* SnAuMg₆ [P4/mmm]: r²SCAN width of hyperbolic range 0.00 eV, mean interband ε2 from 800 to 2500 nm 41
* calcite-type VBO₃ [R3̄c], double counting: following, kelvin: 600: r²SCAN+DMFT at 600 K magnetic ions' share of the states at the poorer edge of the gap by DMFT, taken as 0 if there is no gap or a wide band sets it 91 %
* PrLiGe₂ (001) surface [Pnma], top layer Ge, then Pr: r²SCAN work function 3.41 eV
* Bi₂Hf₄SbP [P3̄m1]: r²SCAN quadrupole coupling size (Sb) 34.9 MHz, highest NQR line (Sb) 10.5 MHz, field gradient Vzz (P) -0.19 ×10²¹ V/m², field gradient's asymmetry (P) 0.00
* SnSi₅ [I4̄m2], pressure: 1.5 GPa: r²SCAN volume 21.9 Å³/atom
* Ca₂Ge(011)/cubic LaAlO₃(110) stack: r²SCAN+rVV10 work of separation 1.09 J/m², shortest distance across 2.34 Å, interface dipole -0.21 eV
* FrRa2Ni2F9 [R3m]: r²SCAN+U shifted to the HSE06 gap refractive index at long wavelengths 1.61, electronic permittivity 2.61, refractive index at 589 nm 1.63, birefringence at long wavelengths 0.005, birefringence at 589 nm 0.005, Abbe number 78
* BaFe₂Nb₂P₆O₂₄ [R3]: r²SCAN+U bulk over shear modulus 1.18, longitudinal sound speed 6.01 km/s, transverse sound speed 3.79 km/s, mean sound speed 4.17 km/s, Debye temperature 520 K, minimum lattice thermal conductivity 1.3 W/(m K)
* Zn₂Ir [Cmcm]: r²SCAN mean Bader basin volume (Ir) 19.1 Å³, mean Bader basin volume (Zn) 10.9 Å³
* Mn4Pd5Pt4 [I4/m]: r²SCAN mean Bader basin volume (Mn) 10.5 Å³, mean Bader basin volume (Pd) 15.9 Å³, mean Bader basin volume (Pt) 17.9 Å³
* NaAuI₄O₁₂ [P1], electrons in the conduction band: HSE06 + spin-orbit coupling Seebeck coefficient at 600 K (doping 1e+18 per cm³) -754 μV/K, Seebeck coefficient at 600 K (doping 1e+19 per cm³) -555 μV/K, Seebeck coefficient at 600 K (doping 1e+20 per cm³) -356 μV/K, Seebeck coefficient at 600 K (doping 1e+21 per cm³) -152 μV/K
* wolframite-type TaScO₄, uniaxial [100] strain of +2%: revPBE0+SOC calculated band gap 6.58 eV
* Cs2TlAlF6 [Fm-3m]: r²SCAN field gradient Vzz (Cs) 0.00 ×10²¹ V/m², field gradient Vzz (Tl) 0.00 ×10²¹ V/m², field gradient Vzz (Al) 0.00 ×10²¹ V/m², field gradient Vzz (F) 6.53 ×10²¹ V/m², field gradient's asymmetry (F) 0.00
* ZnNi₃O₇ [R3̄]: HSE calculated band gap 2.65 eV
* MgCuO₂ [I4₁/amd], calculated at 600 K: r²SCAN lattice thermal conductivity (a) 10 W/(m K), lattice thermal conductivity (b) 10 W/(m K), lattice thermal conductivity (c) 3.9 W/(m K)
* Sr3Ga2O6 [I4/mmm]: r²SCAN (remark: without LO-TO splitting) highest zone-center phonon frequency 651 cm-1